Computed values

At the r2SCAN level, a neutral oxygen vacancy in ZnO (net charge 0) (remark: this method missed its lab check) shows a formation energy referenced to half an isolated O2 molecule of 4.07 eV.